MgCd2Zn2O5 in Cc / SevenNet-l3i5+D3(BJ) (machine-learned potential) / E_form -1.5 eV per atom
Ba2MnGe2O7 in P-421m / r²SCAN+U / isochoric specific heat capacity (298 K) 0.401 J/(g K)
zirconium(IV) silicate (ZrSiO₄) in I4₁/amd, no. 141 / r2SCAN meta-GGA / density of states effective mass for electrons 11 m_0 / effective conduction band density of states (300 K) 9.2e+20 per cm³ / CB1–CB2 separation 0.00 eV / hole mass 2.4 m_0 / hole DOS effective mass 3.5 m_0 / valence band effective density of states N_v at 300 K 1.7e+20 per cm³
KAs₄O₆I in P6/mmm, no. 191, holes / HSE06+SOC / thermopower at 300 K for a doping level of 1e+18 cm⁻³ 601 μV/K / thermopower at 300 K for a doping level of 1e+19 cm⁻³ 404 μV/K / thermopower at 300 K for a doping level of 1e+20 cm⁻³ 214 μV/K / thermopower at 300 K for a doping level of 1e+21 cm⁻³ 60 μV/K
LuScB2O6 in R-3, -1% uniaxial strain along [0001] / CAM-B3LYP / lowest zone-center optical phonon frequency (negative if imaginary) 145.7 cm-1
BaSr₂MgSi₂O₈ in P3̄m1, no. 164, La on the Sr site (LaSr) / r²SCAN with HSE06 band edges (remark: further charges may be stable) / unpaired electron number in the q = +1 state 0.00 / unpaired electron number in the q = 0 state 1
barium ferroniobate (Ba₂FeNbO₆) in Fm3̄m, no. 225 / r2SCAN meta-GGA / density 6.459 g/cm^3 / average nearest-neighbor distance ⟨d_NN⟩ 2.180 angstrom / cell length a 8.114 angstrom / d_min(Fe–any atom) 2.055 angstrom
Co₅PtS₈(110) in F4̄3m, no. 216, half a plane of S termination above half a plane of Co, half a plane of S and Co₃PtS₄ / r2SCAN meta-GGA / Co magnetic moment (topmost sites, within atomic spheres) 0.14 Bohr magnetons